Calculated properties

With r²SCAN, harmonic, we obtain for C1 Co3 Sc1 Si1 (space group P6/mmm) a softest optical mode frequency at the Γ point (r2SCAN, negative for an unstable mode) of 127 1/cm, a maximum Γ-point phonon frequency ω_max (r²SCAN, no non-analytic term correction) of 709 1/cm, a r2SCAN minimum phonon frequency ω_min over cell-doubling modes (< 0 if imaginary) of 75 1/cm, a r2SCAN most negative phonon frequency (0 if no imaginary modes) of 0 1/cm, a max. phonon freq. (r2SCAN) of 709 1/cm and an average phonon frequency (r2SCAN) of 303 1/cm.

With r²SCAN+rVV10, harmonic, we obtain for Ga2Se5 (space group P21212) a softest optical mode frequency at the Γ point (r2SCAN, negative for an unstable mode) of 33 1/cm, a maximum Γ-point phonon frequency ω_max (r²SCAN, no non-analytic term correction) of 291 1/cm, a r2SCAN minimum phonon frequency ω_min over cell-doubling modes (< 0 if imaginary) of 18 1/cm, a r2SCAN most negative phonon frequency (0 if no imaginary modes) of 0 1/cm, a max. phonon freq. (r2SCAN) of 291 1/cm and an average phonon frequency (r2SCAN) of 152 1/cm.

Calculations on B2 O5 Si1 (space group Pbam) with r²SCAN, harmonic yield a softest optical mode frequency at the Γ point (r2SCAN, negative for an unstable mode) of 130 1/cm, a maximum Γ-point phonon frequency ω_max (r²SCAN, no non-analytic term correction) of 1454 1/cm, a r2SCAN minimum phonon frequency ω_min over cell-doubling modes (< 0 if imaginary) of 101 1/cm, a r2SCAN most negative phonon frequency (0 if no imaginary modes) of 0 1/cm, a max. phonon freq. (r2SCAN) of 1560 1/cm and an average phonon frequency (r2SCAN) of 653 1/cm.

Calculations on Al1 Cu1 Te4 Zn2 (space group I4̄2m) with r²SCAN+rVV10, harmonic yield a softest optical mode frequency at the Γ point (r2SCAN, negative for an unstable mode) of 58 1/cm, a maximum Γ-point phonon frequency ω_max (r²SCAN, no non-analytic term correction) of 308 1/cm, a r2SCAN minimum phonon frequency ω_min over cell-doubling modes (< 0 if imaginary) of 42 1/cm, a r2SCAN most negative phonon frequency (0 if no imaginary modes) of 0 1/cm, a max. phonon freq. (r2SCAN) of 321 1/cm and an average phonon frequency (r2SCAN) of 145 1/cm.